Cd3STe2 in Imm2; PET-OMAD-S (machine-learned potential); unit-cell volume: 368.9 Å³; number of formula units Z: 2; volume per atom: 30.74 Å³